First-principles data

[MACE-MPA-0 (machine-learned potential)] Nb2Cd3P4 (space group P-43m): unit cell volume = 204.2 Å³, number of atoms in the cell = 9, volume per atom = 22.69 Å³
[r2SCAN meta-GGA] Ti3Mo2Tc2 (space group R-3m): volume of the conventional unit cell (hexagonal axes, Z = 3) = 319.0 Å³
[BEEF-vdW] HfWN2 (space group P-6): unit cell volume (12 atoms) = 140.5 Å³
[r2SCAN+rVV10] K3ReO2(CN)4 (space group P-1): cell volume V = 259.3 Å³, number of formula units Z = 1
[r2SCAN+rVV10] BaPb2F6 (space group Immm): cell volume V (18 atoms) = 321.0 Å³
[CHGNet 0.3.0 (machine-learned potential)] HfTi3O8 (space group P2/m): unit-cell volume = 134.1 Å³, number of atoms in the cell = 12, volume per atom = 11.17 Å³
[DFT (PBEsol)] ZnLa2SiO6 (space group R-3): unit cell volume (hexagonal axes) = 333.6 Å³, number of formula units Z = 3
[r2SCAN meta-GGA] ZnBe3ReN5 (space group Cc): unit cell volume (Z = 4) = 372.4 Å³, volume per atom = 9.310 Å³
[r2SCAN+rVV10] Ba2CuAgN (space group P21/m): unit cell volume (Z = 2) = 257.7 Å³
[DFT (PBEsol)] HfNiCuIn (space group F-43m): unit cell volume (Z = 4) = 244.3 Å³, volume per atom = 15.27 Å³
[DFT-LDA] In3Sb (space group Pm-3m): volume of the conventional unit cell = 100.6 Å³, number of atoms in the cell = 4
[SevenNet-0 (machine-learned potential)] GdScO3 (space group P3m1): cell volume = 64.92 Å³, number of formula units Z = 1
[DFT (PBEsol)] Ba2ZnAl2 (space group Immm): unit-cell volume = 303.7 Å³, number of atoms in the cell = 10
[PET-MAD-S 1.6+D3(BJ) (machine-learned potential)] KSbS2 (space group R-3m): unit cell volume (hexagonal axes, 12 atoms) = 309.3 Å³, volume per atom = 25.78 Å³
[r2SCAN meta-GGA] EuNi3N3 (space group P4/nmm): unit cell volume (14 atoms) = 233.1 Å³
[r2SCAN+U+rVV10] Fr2WI6 (space group Fm-3m): unit cell volume = 1541 Å³, number of atoms in the cell = 36, volume per atom = 42.80 Å³
[DFT (PBE)] SrMn2O4 (space group C2/c): volume of the unit cell = 378.0 Å³, number of formula units Z = 4
[MACE-MPA-0 (a learned potential that was trained on PBE), at its own relaxed structure and not DFT's] NbMn2 (space group P63/mmc): unit-cell volume (12 atoms) = 157.9 Å³
[rev-vdW-DF2] WC-type zirconium monotelluride: unit cell volume (2 atoms) = 47.85 Å³
[DFT (PBEsol)] MgPt4ZnSb (space group P4/mmm): unit cell volume = 115.9 Å³, number of formula units Z = 1, volume per atom = 16.55 Å³
[r2SCAN meta-GGA] Na3VO4 (sodium orthovanadate) (space group Pmn21): unit cell volume = 235.0 Å³, number of formula units Z = 2
[rev-vdW-DF2] BaSnO2 (space group P4mm): cell volume V = 73.90 Å³, number of formula units Z = 1
[r2SCAN+rVV10] Co2NiSi3P6 (space group C2): unit cell volume = 394.4 Å³, number of atoms in the cell = 24, volume per atom = 16.43 Å³
[r2SCAN meta-GGA] ZnIn2S4 (zinc indium sulfide) (space group P-42m): cell volume V = 167.7 Å³, number of formula units Z = 1